Calculated properties

Cs2LiMoF6 in Fm-3m
functional: r2SCAN+U
nearest-neighbour Mo–F distance: 2.09 Å
nearest-neighbour Li–F distance: 2.24 Å
nearest-neighbour Cs–F distance: 3.06 Å

YMgPt2Sb2 in P-4m2
functional: TPSS
average DOS within approximately ±0.4 eV of the Fermi level: 0.328 states/eV per atom